DFT results

AuCa2P (P21/m, #11) by r2SCAN meta-GGA -> mean Bader effective charge QB of Ca 1.43 e, mean Bader effective charge QB of Au -1.19 e, mean Bader effective charge QB of P -1.67 e
beta-Lu2Si2O7, +3.38% shear, axes [001] and [010] by DFT (PBEsol) -> harmonic mean of the directional hole effective masses 2.661 m_0, energy difference ΔE with respect to the unstrained lattice 3.277 meV per atom, shearing stress (τ) 2.486 GPa
orthorhombic MnTbO3 by revPBE (remark: the highest of several in any direction) -> LO phonon frequency at Γ 643 cm⁻¹
HgNaRb2Cl5 (Cmc21, #36) by r²SCAN+rVV10 -> mean Bader effective charge QB of Rb 0.86 e, mean Bader effective charge QB of Na 0.87 e, mean Bader effective charge QB of Hg 0.94 e, mean Bader effective charge QB of Cl -0.71 e
Ge3Te2Se (P-3m1, #164), Se vacancy by DD-RSH-CAM (remark: further charges may be stable) -> transition level (0/2+) above Ev 0.07 eV, transition level (0/2+) below Ec 0.17 eV
CoNiAl2 (P4/mmm) by HSE06 hybrid DFT -> formation energy -0.57 eV atom⁻¹
Cs5AsS4Cl2 (Amm2, #38) by r²SCAN+rVV10 -> electron mass parallel to the b-axis 0.99 m_0, me* along c 1.1 m_0
FeO (C2/c, #15) by r²SCAN+U -> root-mean-square displacement of Fe along one axis at 298 K 0.075 Å, root-mean-square displacement of O along one axis at 298 K 0.079 Å
Rh(100) [Fm-3m]/NaCl(100) [Fm-3m] interface by r²SCAN+rVV10 with HSE06 band edges (remark: this method failed a lab check: a barrier's change between two metals on one substrate) -> electron barrier height 2.38 eV, hole barrier height 4.31 eV
Al2NiBr8 (C2/c, #15) by r²SCAN+U+rVV10 -> distance to the convex hull 10 meV per atom, density 3.89 g/cm³
Sn7PbSr8K8HCl38F (P1, #1) by r²SCAN+rVV10 -> V/N 26.3 Å3/atom
ZrHfSTeSe2 (Pm, #6), (100) plane strained biaxially by -0.75% by DFT-LDA -> density of states N(E) averaged over approximately EF ± 0.2 eV 0.132 states/eV per atom
PtLa2O2 (I4/mmm, #139) by r2SCAN meta-GGA -> calculated smallest direct gap including spin–orbit coupling (SOC) 1.12 eV
Na2Mg(SO4)2·4H2O (P21/c, #14) by r2SCAN meta-GGA -> ε_inf 2.23, ionic permittivity 3.27, refraction index 1.49, birefringence Δn 0.005, below-bandgap Fresnel reflectance 0.039, αel 17.0 Å³ per formula unit [expt.: refractive index 1.486 (bloedite, at 589 nm), size of the birefringence 0.004 (bloedite, single crystal, at 589 nm)]
Al5PtCo4 (P4/mmm, #123), (001) plane strained biaxially by +1.6% by DFT (PBEsol) -> density of states N(E) averaged over approximately EF ± 0.2 eV 0.502 states/eV per atom, energy difference ΔE with respect to the unstrained lattice 5.105 meV per atom, ⟨σ∥⟩ (tension positive) 4.005 GPa
PbSnCaSrTe4 (P2/m, #10), +2% [010] uniaxial strain by Hartree-Fock -> calculated bandgap 6.37 eV
LaRhAs (P-6m2) by r2SCAN meta-GGA -> unscreened Drude plasma energy 4.25 eV, minimum principal-axis bare plasma energy ħω_p,min 2.20 eV, lowest plasmon energy 13.34 eV, negative of the ratio of the real to the imaginary part of the permittivity at 633 nm 0.09, total solar absorptance of an opaque surface 48 %, visible light transmission (VLT) through a 10 nm film 34 %
breyite (CaSiO3) by r2SCAN meta-GGA -> phonon frequency ω of the mode with the highest Raman intensity 657 cm⁻¹, strongest Raman peak area as % of total spectral area 25, Raman efficiency of the strongest peak 30 ×10⁻⁹ per cm per sr, combined scattering efficiency of all Raman-active modes 120 ×10⁻⁹ per cm per sr, average ion-clamped dielectric constant 2.80
Sr3RhRu2O9 (P-3m1) by r2SCAN meta-GGA -> Vzz at the Rh nucleus 0.38 ×10²¹ V/m², EFG asymmetry parameter η at the Rh site 0.00, Vzz at the Ru nucleus -0.22 ×10²¹ V/m², EFG asymmetry parameter η at the Ru site 0.00, absolute value of the nuclear quadrupole coupling constant of ruthenium 2.48 MHz, highest Ru NQR frequency 0.744 MHz
Zn2SiO4-III (Pnma), interstitial Zn by HSE06 hybrid DFT (remark: further charges may be stable) -> double donor level (+/2+) above Ev 4.10 eV, double donor level (+/2+) below Ec 0.60 eV
In2Mg3S6 (P3m1, #156) by r²SCAN+rVV10 -> electron DOS effective mass 0.30 m_0, CB effective density of states at 300 K 4e+18 cm^-3, ΔE to next CB 0.50 eV, mh* 3.0 m_0, density of states effective mass of holes 7.3 m_0, effective density of states for holes at T = 300 K 5e+20 cm^-3
Heusler AlHfRh2 by r2SCAN meta-GGA -> interband ε2 at 3 eV 12, interband ε2 at 5 eV 15
K2ThF6 (P-62m) by r²SCAN shifted to the HSE06 gap -> refractive index perpendicular to the c axis at 589 nm 1.50, index of refraction for c-polarized light (589 nm) 1.51 [expt.: K2ThF6 (phase not stated): refractive index 1.488 (at 589 nm, middle principal value), refractive index 1.463 (at 589 nm, least principal value)]
W3MnIr4 (I4/mmm) by r2SCAN meta-GGA -> ρλ along the worst axis 23.0 ×10⁻¹⁶ Ω m²
TiCu4S4 (I-42m, #121) by r2SCAN meta-GGA -> V/N 17.2 Å3/atom
AlNb4C2As (P-6m2, #187) by r2SCAN meta-GGA -> plasma frequency 4.22 eV, root-mean-square Fermi velocity 5.16 ×10⁵ m/s, figure of merit ρ0λ 15.4 ×10⁻¹⁶ Ω m², smallest principal plasma frequency 2.15 eV, largest principal plasma frequency 4.93 eV, resistivity scaling figure of merit ρλ for the best axis 11.3 ×10⁻¹⁶ Ω m²
Co2ZrLaGe2 (P-3m1, #164) by DFT (PBEsol) -> lowest zone-center optical phonon frequency (negative if imaginary) 100.5 cm⁻¹
V2PaFeO8 (Cm, #8) by r²SCAN+U -> Fe magnetic moment 3.43 Bohr magnetons, Pa magnetic moment -0.06 Bohr magnetons
Ca4O3F2 (C2/m, #12), at T = 300 K by r2SCAN meta-GGA -> lattice thermal conductivity 7.6 W/(m K), phonon thermal conductivity of the isotopically pure crystal 7.7 W/(m K), lattice thermal conductivity κL for 100 nm grains 5.6 W/(m K), phonon thermal diffusivity Dph 3.3 mm²/s, volumetric heat capacity at constant volume 2.30 MJ/(m³ K), heat-capacity-weighted relative anharmonic linewidth (% of phonon frequency) 1.8
Ge3O4 (P42/mbc, #135), substitutional Cl on the O site, Wyckoff position 8g (0.33, 0.83, 0.25), chemical potential limit giving the lowest defect formation energy by r²SCAN with HSE06 band edges -> defect formation energy at mid-gap 2.27 eV
ZnCaF4 (I41/a, #88), Ca-on-Zn antisite defect, under the most favorable growth conditions for the defect by r²SCAN with HSE06 band edges -> defect formation energy at mid-gap 0.48 eV
PbRb2Si3O9 (P63/m, #176) by r2SCAN meta-GGA -> distance to the convex hull 0.0 meV per atom, cohesion energy 5.41 eV atom⁻¹, density 4.51 g/cm³, ΔHf (incl. SOC) -2.462 eV atom⁻¹